crystal & space group & functional & heat of formation [eV/atom] & measured \\
\hline
AuSn$_2$Se$_4$ & Cc, #9 & r2SCAN+rVV10 & -0.29 & - \\
BaAgAl$_6$ & P4/mmm, #123 & DFT-r2SCAN & -0.19 & - \\
Ca$_5$Au$_4$In & P4/mmm, #123 & SevenNet-0 (machine-learned potential) & -0.76 & - \\
Co$_2$Pt$_5$Ru$_3$Si$_5$ & R3m, #160 & DFT-PBEsol & -0.02 & - \\
Tl$_2$NbO$_3$F & I4mm, #107 & DFT-HSE06 & -2.10 & - \\
Rb$_3$AsSe$_3$ & P2$_1$3, #198 & r2SCAN+rVV10 & -1.07 & - \\
mercurous sulfate & P2/c, #13 & revTPSS & -0.90 & formation enthalpy = -743.1 kJ/mol (monoclinic, 298 K) \\
alpha-carbon tetrafluoride & - & rev-vdW-DF2 & -1.90 & - \\
Al$_2$NP & R3m, #160 & vdW-DF2 & -0.90 & - \\
BaNbP$_2$ & R$\bar{3}$m, #166 & SCAN+rVV10 & -0.91 & - \\
MgPtPd$_2$ & P4/mmm, #123 & vdW-DF-cx & -0.49 & - \\
NbRuIrZn & F$\bar{4}$3m, #216 & DFT-r2SCAN & -0.51 & - \\